{"formula": "SrLaIn intermetallic", "sg": "P6₃/mmc, hexagonal", "xc": "r2SCAN meta-GGA", "colour CIELAB (L*)": 79, "colour CIELAB (a*)": 0.00, "colour CIELAB (b*)": 7, "colour CIELAB (C*)": 7}
{"formula": "NbMnCo₄ intermetallic", "sg": "F-43m, cubic", "xc": "r2SCAN meta-GGA", "site moments (Nb) [μB]": -0.55, "site moments (Mn) [μB]": 3.64, "site moments (Co) [μB]": 1.73}
{"formula": "Ti6AuIn", "sg": "Pm-3", "xc": "r2SCAN meta-GGA", "density [g/cm³]": 7.24, "energy above competing phases [meV/atom]": 15, "cohesive energy [eV/atom]": 4.52, "states at Fermi level [per eV per atom]": 0.93}
{"formula": "KCeZnSe₃ (potassium cerium zinc selenide)", "sg": "Cmcm, orthorhombic", "xc": "r2SCAN+rVV10", "quadrupole coupling size (Zn) [MHz]": 12.4, "highest NQR line (Zn) [MHz]": 3.68}
{"formula": "SrPd₂(111) (Fd-3m)/RhF₃(01-12) (R-3c) interface", "xc": "r2SCAN+rVV10", "remark": "this method failed a lab check: work of separation", "work of separation [J/m²]": 2.53}
{"formula": "ordered In₀.₅Ga₀.₅S", "sg": "C2/c, monoclinic", "case": "(001) surface plane", "xc": "r2SCAN+rVV10", "surface ionization energy [eV]": 5.85}
{"formula": "Sc3Zr2S8", "sg": "C2/m", "xc": "r2SCAN meta-GGA", "states at the Fermi level per eV per atom of its element (Sc 3d)": 0.30, "states at the Fermi level per eV per atom of its element (Zr 4d)": 0.73, "states at the Fermi level per eV per atom of its element (S 3p)": 0.042}
{"formula": "CsFeMo₂O₈ (cesium iron molybdenum oxide)", "sg": "P-3, trigonal", "case": "at T = 300 K", "xc": "r2SCAN+U", "median speed (heat carriers along the worst direction) [km/s]": 1.2}
{"formula": "Eu3Sc2O7", "sg": "Cmc21", "xc": "r2SCAN meta-GGA", "states at the Fermi level [per eV per atom]": 0.98}
{"formula": "Sc₂AuAl intermetallic", "sg": "P4/mmm, tetragonal", "xc": "DFT (PBEsol)", "theoretical band gap [eV]": 0.00}
{"formula": "nitrogen tetroxide", "sg": "P2₁/c, monoclinic", "xc": "r2SCAN+rVV10", "electrons per atom (filled shells, N 2p)": 2.0, "band centre from the valence band top (filled shells, N 2p) [eV]": -7.41, "electrons per atom (filled shells, O 2p)": 4.2, "band centre from the valence band top (filled shells, O 2p) [eV]": -4.21}
{"formula": "Ca₄Sb₂O(001) (I4/mmm)/Sr₃SiO₅(101) (P4/ncc) heterojunction", "xc": "r2SCAN+rVV10 with HSE06 band edges", "valence offset (film less substrate) [eV]": 3.03, "conduction offset (film less substrate) [eV]": -1.22}
{"formula": "AuAlBr5", "sg": "C2/c", "xc": "r2SCAN+rVV10", "width of hyperbolic range [eV]": 1.21, "mean interband ε2 from 800 to 2500 nm": 0.53}
{"formula": "CdPb₂TeO₆", "sg": "C2/c, monoclinic", "xc": "r2SCAN meta-GGA", "formation energy [eV per atom]": -1.27}
{"formula": "MnAu₆Sn intermetallic", "sg": "C2/m, monoclinic", "xc": "r2SCAN meta-GGA", "states at Fermi level with spin-orbit coupling [per eV per atom]": 0.31}
{"formula": "melt-quenched amorphous ZnO-In₂O₃-Al₂O₃ (20.1 mol% In₂O₃ and 9.7 mol% Al₂O₃, balance ZnO)", "xc": "r2SCAN+rVV10", "remark": "a learned potential made the glass", "density [g/cm³]": 5.62}
{"formula": "Mg₄NiRh₃ intermetallic", "sg": "R-3m, rhombohedral", "xc": "r2SCAN meta-GGA", "interband ε2 (3 eV)": 8.2, "interband ε2 (5 eV)": 5.9}
{"formula": "HfGa2Al8", "sg": "Immm", "xc": "r2SCAN meta-GGA", "mean interband ε2 from 800 to 2500 nm": 70}
{"formula": "TiFeRuGe (titanium iron ruthenium germanide)", "sg": "F-43m, cubic", "case": "neutral Fe-site vacancy (VFe), Fe-rich conditions", "xc": "r2SCAN meta-GGA", "formation energy [eV]": 0.03}
{"formula": "CsAtCl2", "sg": "R-3m", "xc": "r2SCAN+rVV10 shifted to the HSE06 gap", "refractive index at 589 nm (across c)": 1.77, "refractive index at 589 nm (along c)": 2.40}
{"formula": "Ti2Co3RhIn2", "sg": "P-4m2", "xc": "r2SCAN+DMFT at 600 K with a fixed double counting, paramagnetic", "paramagnet's gap by DMFT [eV]": 0.0, "largest instantaneous local moment along one axis by DMFT [μB]": 1.55, "paramagnet's largest lasting local moment along one axis by DMFT [μB]": 0.55}
{"formula": "Cr₃Co₃B₈ (chromium cobalt boride)", "sg": "Pmm2, orthorhombic", "xc": "r2SCAN meta-GGA", "formation energy [eV per atom]": -0.31}
{"formula": "orthorhombic triiron boride", "sg": "Pnma, orthorhombic", "case": "at T = 600 K", "xc": "r2SCAN meta-GGA", "cubic forces at classical thermal displacements percent of harmonic": 19, "four phonon percent of heat carrying phonons scattering": 12, "tunnelling percent of conductivity": 7}
{"formula": "VNi2Al", "sg": "Fm-3m", "case": "(110) surface, 10.1 Å film", "xc": "DFT (PBEsol)", "surface energy [J/m²]": 2.17}
{"formula": "Sn₂Te₃ (tin telluride)", "sg": "Pnma, orthorhombic", "xc": "r2SCAN+rVV10", "field gradient Vzz (Sn) [×10²¹ V/m²]": -4.57, "field gradient's asymmetry (Sn)": 0.78}
{"formula": "BaS₃(100) (P-42₁m)/BeO(10-10) (P6₃mc) interface", "xc": "r2SCAN+rVV10", "work of separation [J/m²]": 0.69, "shortest distance across [Å]": 2.18, "interface dipole [eV]": -0.01}
{"formula": "Rb₃Ga₂As₂ (rubidium gallium arsenide)", "sg": "Immm, orthorhombic", "xc": "vdW-DF-cx", "volume [Å³ per atom]": 31.7}
{"formula": "TiAsTe", "sg": "Immm", "xc": "r2SCAN + SOC", "remark": "The undoped crystal's own electrons and holes change the coefficient by 10 μV/K or more up to 10²¹ per cm³ at 300 K, up to 10²¹ at 600 K and up to 10²¹ at 900 K, and the second set's often at heavier doping and lower temperature too. Those values, of which some even have their sign reversed, hang on the overlap, and on giving electrons and holes the same relaxation time. r2SCAN can close a real gap. HSE06 gives these bands no gap", "undoped conductivity over relaxation time (c, 300 K) [×10¹⁸ per Ω m s]": 36, "undoped conductivity over relaxation time (c, 600 K) [×10¹⁸ per Ω m s]": 38, "undoped conductivity over relaxation time (c, 900 K) [×10¹⁸ per Ω m s]": 41}
{"formula": "La₃MgCu₂ intermetallic", "sg": "P4/mmm, tetragonal", "xc": "r2SCAN meta-GGA", "mean Bader basin volume (La) [Å³]": 26.8, "mean Bader basin volume (Mg) [Å³]": 29.1, "mean Bader basin volume (Cu) [Å³]": 25.3}
{"formula": "La₆CoRhIn₂ intermetallic", "sg": "P-1, triclinic", "xc": "r2SCAN meta-GGA", "mean Bader charge (La) [e]": 1.12, "mean Bader charge (Co) [e]": -1.42, "mean Bader charge (Rh) [e]": -1.57, "mean Bader charge (In) [e]": -1.87}
{"formula": "AgAu₂Zn intermetallic", "sg": "Imm2, orthorhombic", "xc": "r2SCAN meta-GGA", "nearest neighbours (Au–Zn) [Å]": 2.75, "nearest neighbours (Ag–Zn) [Å]": 2.80}
{"formula": "Pm-3n V3Sn(100) on P63mc AlN(10-10)", "xc": "r2SCAN+rVV10 with HSE06 band edges", "remark": "this method failed a lab check: a barrier's change between two metals on one substrate", "electron barrier [eV]": 2.13, "hole barrier [eV]": 3.52}